Computed values

compound  symmetry  theory  total spin moment [μB/formula unit]
Sr₄SiI₃Br  C2/m  r²SCAN+rVV10  0.00